{"formula": "Al1 Ga1 Ni3 Ta1", "sg": "P4mm, #99", "xc": "PET-OMat-S (machine-learned potential)", "volume of the unit cell (6 atoms) [Å³]": 77.12}
{"formula": "Co2 K1 Nd2 Si2", "sg": "I4/mmm, #139", "xc": "r²SCAN+rVV10", "volume of the unit cell [Å³]": 353.4, "number of atoms in the cell": 14}
{"formula": "As1 Na1 S2", "sg": "P21/c, #14", "xc": "GGA-PBE", "volume of the unit cell [Å³]": 396.2, "number of atoms in the cell": 16}
{"formula": "Ag1 Ba1 Cl4", "sg": "Cmc21, #36", "xc": "r²SCAN+rVV10", "volume of the unit cell [Å³]": 623.5, "number of formula units Z": 4}
{"formula": "Al1 Fe1 Ga1", "sg": "I4mm, #107", "xc": "r2SCAN meta-GGA", "volume of the unit cell [Å³]": 75.04, "number of atoms in the cell": 6, "volume per atom [Å³]": 12.51}
{"formula": "Co2 Cu1 O8 P2", "sg": "P-1, #2", "xc": "r²SCAN+U", "volume of the unit cell [Å³]": 144.8, "number of formula units Z": 1}
{"formula": "Bi1 Ca1 I1", "sg": "P21/m, #11", "xc": "optB88-vdW", "volume of the unit cell (Z = 2) [Å³]": 196.9, "volume per atom [Å³]": 32.81}
{"formula": "Mg5Mn2O8", "sg": "Immm", "xc": "PBE+U", "volume of the unit cell [Å³]": 313.5, "number of formula units Z": 2}
{"formula": "Ca1 Co1 Ir3 Sb10 Sn2", "sg": "P1, #1", "xc": "r2SCAN meta-GGA", "volume of the unit cell (17 atoms) [Å³]": 402.4}
{"formula": "Cr2 Fe1 Pt9", "sg": "P4/mmm, #123", "xc": "HSE06 hybrid DFT", "volume of the unit cell [Å³]": 178.3, "number of formula units Z": 1, "volume per atom [Å³]": 14.86}
{"formula": "Ni6Ga2Al", "sg": "C2/m", "xc": "GGA-PBEsol", "volume of the unit cell [Å³]": 204.7, "number of formula units Z": 2, "volume per atom [Å³]": 11.37}
{"formula": "C2 N3 Nb5", "sg": "P-6m2, #187", "xc": "optB86b-vdW", "volume of the unit cell (10 atoms) [Å³]": 112.5}
{"formula": "B1 Ir6 Sc1 V1", "sg": "F-43m, #216", "xc": "MACE-MPA-0 (machine-learned potential)", "volume of the unit cell [Å³]": 504.4, "number of atoms in the cell": 36, "volume per atom [Å³]": 14.01}
{"formula": "Bi1 Li9 Sb2", "sg": "Immm, #71", "xc": "GGA-PBEsol", "volume of the unit cell [Å³]": 420.0, "number of atoms in the cell": 24, "volume per atom [Å³]": 17.50}
{"formula": "LaAg4Zn", "sg": "Cmmm", "xc": "MACE-MPA-0 (machine-learned potential)", "volume of the unit cell [Å³]": 253.3, "number of formula units Z": 2, "volume per atom [Å³]": 21.10}
{"formula": "Sc3Ag2Zn", "sg": "P4/mmm", "xc": "HSE06 hybrid DFT", "volume of the unit cell (Z = 1) [Å³]": 118.6, "volume per atom [Å³]": 19.77}